{"compound": "Im-3m Li(110) on Pm-3m MgPd(110)", "method": "r2SCAN+rVV10", "ideal work of separation (W_sep) [J/m2]": 1.62, "closest atomic contact across the interface [Å]": 2.50, "contact potential difference Φ(Li) − Φ(MgPd) [eV]": -0.914}
{"compound": "K2NpPuBr8", "space_group": "P-1", "method": "r2SCAN+U", "Bader volume averaged over K sites [Å³]": 22.5, "Bader volume averaged over Np sites [Å³]": 22.7, "Bader volume averaged over Pu sites [Å³]": 22.0, "Bader volume averaged over Br sites [Å³]": 45.1}
{"compound": "Ti2TaNb", "space_group": "Cmcm", "method": "r2SCAN", "bandgap calculated with spin–orbit coupling (SOC) [eV]": 0.00}
{"compound": "NaBiHf2O6", "space_group": "Imm2", "method": "derived from DFT (r2SCAN)", "r2SCAN mean-field band gap underlying one-shot GW [eV]": 3.62}
{"compound": "Na2TlOsBr8", "space_group": "P2/m", "method": "r2SCAN+rVV10", "Bader volume averaged over Na sites [Å³]": 9.3, "Bader volume averaged over Tl sites [Å³]": 22.2, "Bader volume averaged over Os sites [Å³]": 16.0, "Bader volume averaged over Br sites [Å³]": 35.5}
{"compound": "NbRuRhIr", "space_group": "Pmmm", "method": "r2SCAN", "interband contribution to ε2 at 0.5 eV": 52, "interband contribution to ε2 at 0.75 eV": 39, "interband contribution to ε2 at 1 eV": 34, "interband contribution to ε2 at 1.25 eV": 40, "interband contribution to ε2 at 1.5 eV": 34, "interband contribution to ε2 at 2 eV": 40}
{"compound": "Cr8P5", "space_group": "Amm2", "system": "(010) surface, ending in Cr over Cr and P", "method": "r2SCAN", "vacuum work function [eV]": 4.35}
{"compound": "Co2Ge", "space_group": "P-62m", "method": "r2SCAN+rVV10", "heat of formation [eV atom⁻¹]": 0.03}